DFT results

According to r²SCAN, cubic Cr3Pt (Pm-3n) has a g(EF) of 0.59 per eV per atom.
At the r²SCAN+rVV10 level, RhRuTe6 (P-1) shows a g(EF) of 0.47 per eV per atom.
At the r²SCAN level, trigonal SrGa2H2 (P-3m1) shows a g(EF) of 0.033 per eV per atom.
At the r²SCAN level, TlBa2Ca3Cu4O11 (Pmm2) shows a g(EF) of 0.14 per eV per atom.
At the r²SCAN level, orthorhombic In5Sn7 (Pmm2) shows a g(EF) of 0.49 per eV per atom.
According to r²SCAN, monoclinic Ni13Ga9 (C2/m) has a g(EF) of 0.45 per eV per atom.
At the r²SCAN level, fcc thulium shows a g(EF) of 1.49 per eV per atom.
According to r²SCAN, Ru3RhGa4 (Pmmm) has a g(EF) of 0.73 per eV per atom.
According to r²SCAN, orthorhombic Y4InSi3 (Pmm2) has a g(EF) of 0.53 per eV per atom.
At the r²SCAN level, tetragonal BiZr2O2 (I4/mmm) shows a g(EF) of 0.30 per eV per atom.
At the r²SCAN level, tetragonal Co3RuIr4 (P4/mmm) shows a g(EF) of 1.00 per eV per atom.
According to r²SCAN, tetragonal YAuP2 (P4/nmm) has a g(EF) of 0.21 per eV per atom.